r2SCAN+rVV10 shifted to the HSE06 gap predicts that C₄H₅N₃I₂ (P1̄) has a refractive index at long wavelengths of 1.84, an electronic permittivity of 3.40, a refractive index at 589 nm of 1.88, a birefringence at long wavelengths of 0.327, a birefringence at 589 nm of 0.360 and a Abbe number of 29.
r2SCAN gives Cu₅As (Cmme) a volume of 12 Å³/atom.
r2SCAN predicts that La₂Ir₂Sn (Immm) has a states at the Fermi level per eV per atom of its element (La 5d) of 0.52, a states at the Fermi level per eV per atom of its element (La 4f) of 0.092, a states at the Fermi level per eV per atom of its element (Ir 5d) of 0.69, a states at the Fermi level per eV per atom of its element (Sn 5s) of 0.047 and a states at the Fermi level per eV per atom of its element (Sn 5p) of 0.68.
GFN1-xTB (tight binding) gives ordered Sn₀.₅Ge₀.₅ (Pmna) (+1% uniaxial strain along [010]) an energy relative to the unstrained cell of 0.349 meV/atom and a uniaxial stress, positive in tension of 0.617 GPa.
PET-MAD-S 1.6+D3(BJ) (machine-learned potential) predicts that CaZnP (C2/m) has a bulk modulus of 61 GPa.
r2SCAN predicts that Cs₂Pt(SeO₃)₂ (C2/m) has a field gradient Vzz (Cs) of 1.34 ×10²¹ V/m², a field gradient's asymmetry (Cs) of 0.55, a quadrupole coupling size (Cs) of 0.111 MHz, a highest NQR line (Cs) of 0.023 MHz, a field gradient Vzz (Se) of -34.6 ×10²¹ V/m² and a field gradient's asymmetry (Se) of 0.04.
r2SCAN gives Rh₄GeSb₃ (Pm) a states at the Fermi level per eV per atom of its element (Rh 4d) of 0.49, a states at the Fermi level per eV per atom of its element (Ge 4s) of 0.053, a states at the Fermi level per eV per atom of its element (Ge 4p) of 0.16, a states at the Fermi level per eV per atom of its element (Sb 5s) of 0.054 and a states at the Fermi level per eV per atom of its element (Sb 5p) of 0.20.
r2SCAN gives Fe₄CoRh (C2/m) a nearest neighbours (Fe–Fe) of 2.47 Å, a nearest neighbours (Fe–Co) of 2.48 Å and a nearest neighbours (Fe–Rh) of 2.54 Å.
r2SCAN+rVV10 gives ordered PdGe₀.₅Si₀.₅ (Pmc2₁) a volume of 15 Å³/atom.
r2SCAN gives Nb₅Ag (Cmmm) a plasma frequency of 4.97 eV, a rms Fermi velocity of 4.38 ×10⁵ m/s, a resistivity times mean free path of 9.31 ×10⁻¹⁶ Ω m², a lowest plasma frequency of 4.65 eV, a highest plasma frequency of 5.29 eV and a resistivity times mean free path along best axis of 8.28 ×10⁻¹⁶ Ω m².
r2SCAN predicts that Ca₅YbO₆ (C2/m) has a mean Bader charge (Ca) of 1.50 e, a mean Bader charge (Yb) of 1.62 e and a mean Bader charge (O) of -1.52 e.
r2SCAN gives the (110) face of Cu₃AlS₄ (I4̄2m) a surface energy of 0.6 J/m2.